| formula | space group | functional | result |
|---|---|---|---|
| RhY2Ge | P2_1/m | DFT (r2SCAN) | elastic constant (C11) 131 GPa; elastic constant (C12) 77.9 GPa; elastic constant (C13) 58.3 GPa; elastic constant (C22) 121 GPa; elastic constant (C23) 85.8 GPa; elastic constant (C33) 114 GPa |
| YZn10Ga2 | Fmmm | DFT (r2SCAN) | elastic constant (C11) 111 GPa; elastic constant (C12) 65.6 GPa; elastic constant (C13) 57.8 GPa; elastic constant (C22) 156 GPa; elastic constant (C23) 63.3 GPa; elastic constant (C33) 153 GPa |
| Y2LaSe3 | Immm | r2SCAN+rVV10 | elastic constant (C11) 130 GPa; elastic constant (C12) 22.3 GPa; elastic constant (C13) 95.9 GPa; elastic constant (C22) 203 GPa; elastic constant (C23) 23.1 GPa; elastic constant (C33) 132 GPa |
| V5CdK4O15Cl | P4 | DFT (r2SCAN) | elastic constant (C11) 99.4 GPa; elastic constant (C12) 42.9 GPa; elastic constant (C13) 19.4 GPa; elastic constant (C33) 37.0 GPa; elastic constant (C44) 13.4 GPa; elastic constant (C66) 28.7 GPa |
| C18H54B2P2Si4 | P-1 | r2SCAN+rVV10 | elastic constant (C11) 20.4 GPa; elastic constant (C12) 3.5 GPa; elastic constant (C13) 5.5 GPa; elastic constant (C22) 20.1 GPa; elastic constant (C23) 6.3 GPa; elastic constant (C33) 16.9 GPa |
| Al2Ca3Ge4 | C2/m | DFT (r2SCAN) | elastic constant (C44) 37.5 GPa; elastic constant (C55) 37.1 GPa; elastic constant (C66) 24.1 GPa; elastic constant (C15) 7.7 GPa; elastic constant (C25) -6.4 GPa; elastic constant (C35) 7.2 GPa |
| AlGaZnSe4 | I-4 | DFT (r2SCAN) | elastic constant (C11) 65.1 GPa; elastic constant (C12) 30.5 GPa; elastic constant (C13) 34.8 GPa; elastic constant (C33) 70.8 GPa; elastic constant (C44) 38.3 GPa; elastic constant (C66) 37.0 GPa |
| Ti4Rb2H3F21 | P-1 | DFT (r2SCAN) | elastic constant (C11) 22.5 GPa; elastic constant (C12) 6.1 GPa; elastic constant (C13) 9.3 GPa; elastic constant (C22) 31.6 GPa; elastic constant (C23) 7.9 GPa; elastic constant (C33) 20.5 GPa |
| Mg4Sb2N | I4/mmm | DFT (r2SCAN) | elastic constant (C11) 96.9 GPa; elastic constant (C12) 58.4 GPa; elastic constant (C13) 43.4 GPa; elastic constant (C33) 121 GPa; elastic constant (C44) 12.5 GPa; elastic constant (C66) 54.2 GPa |
| ZnY2As | Amm2 | DFT (r2SCAN) | elastic constant (C11) 142 GPa; elastic constant (C12) 63.7 GPa; elastic constant (C13) 30.6 GPa; elastic constant (C22) 122 GPa; elastic constant (C23) 47.7 GPa; elastic constant (C33) 159 GPa |
| BaAg2Ga2 | I4/mmm | DFT (r2SCAN) | elastic constant (C11) 103 GPa; elastic constant (C12) 18.9 GPa; elastic constant (C13) 44.3 GPa; elastic constant (C33) 83.7 GPa; elastic constant (C44) 21.4 GPa; elastic constant (C66) 11.2 GPa |
| RhGeTe3 | R-3 | r2SCAN+rVV10 | elastic constant (C15) -5.9 GPa |
| Ga3RhSr | P6_3/mmc | DFT (r2SCAN) | elastic constant (C11) 114 GPa; elastic constant (C12) 59.6 GPa; elastic constant (C13) 42.5 GPa; elastic constant (C33) 162 GPa; elastic constant (C44) 36.9 GPa |
| La2Au3Zn6 | P-62m | DFT (r2SCAN) | elastic constant (C11) 103 GPa; elastic constant (C12) 74.4 GPa; elastic constant (C13) 56.6 GPa; elastic constant (C33) 122 GPa; elastic constant (C44) 15.5 GPa |
| Zn6ScY2 | P6/mmm | DFT (r2SCAN) | elastic constant (C11) 171 GPa; elastic constant (C12) 43.2 GPa; elastic constant (C13) 46.8 GPa; elastic constant (C33) 100 GPa; elastic constant (C44) 47.1 GPa |
| CoY2Si | Amm2 | DFT (r2SCAN) | elastic constant (C11) 113 GPa; elastic constant (C12) 65.6 GPa; elastic constant (C13) 43.5 GPa; elastic constant (C22) 112 GPa; elastic constant (C23) 51.3 GPa; elastic constant (C33) 110 GPa |